Q: What does vdW-DF-cx give for cubic MgZrPdIn (F$\bar{4}$3m, No. 216)?
A: The formation enthalpy is -0.44 eV/atom.

Task: estimate the r2SCAN result for monoclinic Gd$_{3}$Pd$_{7}$P$_{4}$ (C2/m, No. 12).
Answer: P 3p orbital occupancy per atom 3.7 and E$_{F}$-referenced center of mass of the occupied P 3p partial DOS -4.06 eV

Q: What does HSE06 give for CuIn2PS2 (I-4m2)?
A: The high-frequency relative permittivity is 7.62, the refractive index is 2.76, the optical anisotropy Δn is 0.014, the normal-incidence reflectance below the band gap is 0.219 and the electronic dipole polarizability is 22.4 Å³ per formula unit.

Q: What does r²SCAN+rVV10 give for tetragonal C$_{10}$H$_{6}$Br$_{4}$Cl$_{2}$HgN$_{2}$ (P$\bar{4}$b2, No. 117)?
A: The shear modulus G is 6.6 GPa, the Young's modulus is 17.5 GPa, the ν is 0.32, the density is 3.28 g/cm³, the bulk modulus B is 16.3 GPa and the universal elastic anisotropy index is 0.91.

Task: estimate the r2SCAN result for the (111) cubic SrPtSi surface (P2$_{1}$3, No. 198) (Sr termination above Si).
Answer: electron work function 3.46 eV

Task: estimate the BEEF-vdW result for a neutral molybdenum-on-tantalum antisite defect (site 2 of 3) in triclinic Hf$_{2}$Ta$_{3}$Mo$_{3}$C$_{8}$ (P1, No. 1) (32-atom cell) (remark: doubtful: the cells may differ in a second way, such as a distortion that only some of them made, so their differences needn't come from the stated change).
Answer: density of states N(E) averaged over approximately E$_{F}$ ± 0.4 eV 0.310 states/eV per atom

Task: estimate the r2SCAN result for hexagonal HfN (P6$_{3}$/mmc, No. 194).
Answer: total solar absorptance of an opaque surface 41 %, visible light transmittance of a 10 nm film 23 %, spectral extent of optical hyperbolicity 0.00 eV and avg. Im ε$_{inter}$ for λ from 800 to 2500 nm 29

Q: What does LDA (VWN) give for monoclinic Ta$_{2}$CrFeRu$_{2}$ (C2/m, No. 12) (+4.5% uniaxial strain along [100])?
A: The net magnetic moment μ is 0.18 μ_B/atom.

Task: estimate the the study of a defect in HSE06 (in r²SCAN+rVV10's lattice) result for interstitial Cl in AuO (C2/m).
Answer: depth of the defect donor level from the conduction band edge (HSE06 hybrid functional) 0.52 eV and HSE06 ionization energy of the deepest defect level, measured from the nearer band edge 0.32 eV

Q: What does SevenNet-0 (machine-learned potential) give for a neutral scandium-on-indium antisite defect in hexagonal Sc$_{4}$InN$_{3}$ (P6$_{3}$/mmc, No. 194) (48-atom cell, from the pure elements)?
A: The energy of formation is 0.39 eV.

Q: What does r2SCAN give for orthorhombic Sr$_{3}$Ag$_{3}$Au$_{8}$ (Immm, No. 71)?
A: The real relative permittivity (n² − k²) at 633 nm is -10 and the imaginary part of the dielectric function at 633 nm is 12.

Task: estimate the r²SCAN+rVV10 result for the (101) tetragonal LaPd$_{2}$Al$_{2}$ surface (P4/nmm, No. 129).
Answer: γ$_{surf}$ 1.55 J m-2

Q: What does r²SCAN+SOC give for tetragonal Ba$_{3}$Ga$_{2}$O$_{6}$ (I4/mmm, No. 139)?
A: The VB spin splitting is 0.00 meV, the linear spin-splitting coefficient for holes is 0.00 eV Å, the spin splitting of the conduction band is 0.00 meV and the spin-splitting strength α in the conduction band is 0.00 eV Å.

Task: estimate the r2SCAN result for La2CuSnO6 (P21/m).
Answer: AFM–PM transition temperature T$_{N}$ 195 K, magnetic transition temperature (MFA) 376 K, paramagnetic Curie temperature θ$_{p}$ -190 K, magnon bandwidth 337 meV and spin-wave velocity along the fastest direction 130 km s⁻¹

Q: What does SevenNet-l3i5 (machine-learned potential) give for orthorhombic CrPt (Pmma, No. 51) (-2% biaxial strain in the (001) plane)?
A: The volume is 13.5 Å³/atom.

Task: estimate the r²SCAN+rVV10 result for the (111) surface of Cs2AgSbCl6 double perovskite (Fm-3m) (remark: may be polar).
Answer: γ$_{surf}$ 0.44 J m-2

Task: estimate the r2SCAN result for the (010) orthorhombic Ca$_{2}$SnO$_{4}$ surface (Pbam, No. 55) (O termination above Ca, from the bulk band edges).
Answer: CBM depth below vacuum 1.76 eV

Task: estimate the r2SCAN result for a crystalline vanadium nitride/zirconia stack (remark: a learned potential made the glass).
Answer: metal work function after separation from the dielectric 3.331 eV and work per unit area to separate the interface without relaxation 2.074 J m-2

Q: What does r²SCAN+SOC give for holes in GaSe2 (P1) (remark: The undoped crystal's own electrons and holes change the coefficient by 10 μV/K or more up to 10¹⁸ per cm³ at 900 K, and the second set's often at heavier doping and lower temperature too. Those values hang on the gap, and on giving electrons and holes the same relaxation time. r2SCAN usually makes a gap too narrow. HSE06 gives these bands a gap of 1.57 eV)?
A: The thermoelectric power at 600 K and a carrier density of 1e+18 cm⁻³ is 673 μV/K, the thermoelectric power at 600 K and a carrier density of 1e+19 cm⁻³ is 475 μV/K, the thermoelectric power at 600 K and a carrier density of 1e+20 cm⁻³ is 280 μV/K and the thermoelectric power at 600 K and a carrier density of 1e+21 cm⁻³ is 109 μV/K.

Q: What does r2SCAN give for Ca2AgGaF8 (Cmmm)?
A: The shear modulus G is 20.3 GPa, the Young's modulus is 55.7 GPa, the ν is 0.38, the density is 3.87 g/cm³, the bulk modulus B is 74.3 GPa and the universal elastic anisotropy index is 4.2.

Q: What does HSE06 give for cubic Rh$_{2}$AgGe (Fm$\bar{3}$m, No. 225)?
A: The density of states N(E) averaged over approximately E$_{F}$ ± 0.4 eV is 0.322 states/eV per atom.

Q: What does r2SCAN give for orthorhombic Sc$_{6}$Pd$_{5}$Ga (Cmmm, No. 65)?
A: The Sc 3d contribution to N(E$_{F}$) in states per eV per Sc atom is 0.68, the Pd 4d contribution to N(E$_{F}$) in states per eV per Pd atom is 0.21, the Ga 4s contribution to N(E$_{F}$) in states per eV per Ga atom is 0.035 and the Ga 4p contribution to N(E$_{F}$) in states per eV per Ga atom is 0.59.

Q: What does r2SCAN give for Th5Ge4As (I4/m)?
A: The Th 6d orbital occupancy per atom is 2.6, the Th 5f orbital occupancy per atom is 0.4, the E$_{F}$-referenced center of mass of the occupied Th 5f partial DOS is -1.45 eV, the Ge 4s orbital occupancy per atom is 1.3, the E$_{F}$-referenced center of mass of the occupied Ge 4s partial DOS is -7.89 eV and the Ge 4p orbital occupancy per atom is 3.0.

Q: What does r2SCAN give for the (100) cubic Mn$_{3}$Co$_{20}$B$_{6}$ surface (Fm$\bar{3}$m, No. 225)?
A: The γ$_{surf}$ is 2.62 J m-2.

Task: estimate the r²SCAN with HSE06 band edges result for Ga vacancy in Ag2Ga2Se3S (C2).
Answer: (1-/3-) CTL above the VBM 1.08 eV and (1-/3-) CTL below the CBM 0.56 eV

Q: What does r²SCAN+rVV10 give for monoclinic C$_{5}$H$_{7}$NO (P2$_{1}$/c, No. 14)?
A: The effective electron mass in the b direction is 1.5 m0, the conduction-band effective mass 10° off the bc-plane normal is 1.6 m0 and the electron effective mass in a direction tilted 10 degrees from the c axis is 16 m0.

As measured, BiMn2O5 (Pbam) has a band gap of 1.2 eV (approximate value).
Task: estimate the B3LYP result for orthorhombic BiMn$_{2}$O$_{5}$ (Pbam, No. 55).
Answer: theoretical smallest direct band-gap energy E$_{g}$,dir 3.27 eV

Q: What does r2SCAN give for the (11-20) surface of RbCrVCl6 (P312) (6.2 Å film)?
A: The CBM depth below vacuum is 5.10 eV.

Task: estimate the r2SCAN result for cubic Pr$_{2}$Zr$_{2}$O$_{7}$ (Fd$\bar{3}$m, No. 227).
Answer: static dielectric constant 32.4

Q: What does r2SCAN give for trigonal ScInGa$_{2}$N$_{4}$ (P3m1, No. 156)?
A: The min. optical phonon freq. at Γ (imag. as negative) is 79.42 1/cm, the average κ$_{L}$ at 300 K is 48.97 W/m·K, the κ$_{L}$ perpendicular to c at 300 K is 60.30 W/m·K, the κ$_{L}$ along the c axis at 300 K is 26.30 W/m·K and the isotopically pure lattice thermal conductivity κ$_{pure}$ at 300 K, averaged over x, y and z is 50.76 W/m·K.

Task: estimate the r²SCAN+rVV10 result for monoclinic C$_{4}$H$_{14}$Cl$_{2}$N$_{2}$ (P2$_{1}$/c, No. 14).
Answer: effective mass of holes at 15° to the c-axis 1.0 m0, hole mass 15° off the bc-plane normal 4.6 m0 and effective hole mass parallel to b 4.9 m0

Task: estimate the r²SCAN+rVV10 with HSE06 band edges result for Zr(0001) on Zr-ended SrZrO3(010) (orthorhombic perovskite structure).
Answer: Φ$_{Bn}$ 1.03 eV